First-principles data

* CaMn2F8 [I422]: PBE+U unit-cell volume 314.4 Å³, number of formula units Z 2
* TaNbVN3 [P-6]: SevenNet-0 (machine-learned potential) unit-cell volume (Z = 1) 65.80 Å³
* AgCNS [R3m]: MACE-MPA-0 (machine-learned potential) unit-cell volume (hexagonal axes, Z = 3) 280.4 Å³
* ThRe3O3 [Cmme]: r2SCAN unit-cell volume 389.2 Å³, number of formula units Z 4, volume per atom 13.90 Å³
* WMo2Si6 [C222]: PET-OMat-S+D3(BJ) (machine-learned potential) unit-cell volume (18 atoms) 235.9 Å³
* MgCdSSe [Pmm2]: PBEsol unit-cell volume (4 atoms) 101.1 Å³
* BeCd2ZnSe4 [R3m]: PET-OMAD-S (machine-learned potential) unit-cell volume (hexagonal axes, 24 atoms) 569.9 Å³, volume per atom 23.74 Å³
* Be3WN4 [Pmn21]: r2SCAN unit-cell volume 142.4 Å³, number of atoms in the cell 16
* calcium pyrovanadate (Ca2V2O7) [C2/m]: PBEsol unit-cell volume (Z = 2) 320.1 Å³, volume per atom 14.55 Å³
* Ca3Cu6As3Sb2P [P31m]: MACE-MPA-0 (machine-learned potential) unit-cell volume (Z = 1) 311.3 Å³
* Pd6CuAu2Zn3 [Cmmm]: PBEsol unit-cell volume (Z = 2) 343.3 Å³, volume per atom 14.30 Å³
* Mn3Co2Ni7 [Pmmm]: MEAM (force field) unit-cell volume (Z = 1) 135.3 Å³